First-principles data

| compound | space group | case | theory | remark | formation energy (EF = Eg/2) [eV] |
|---|---|---|---|---|---|
| InSbS3 | Pnma | interstitial H, in the growth that favours it most | r2SCAN+rVV10 with HSE06 band edges | - | 0.68 |
| Sr2TiO(PO4)2 | Cc, no. 9 | Ho_{Sr}, 4a site, fractional coordinates 0, 0.38, 0.5, growth limit where the defect forms most readily | r2SCAN with HSE06 band edges | further charges may be stable | -0.63 |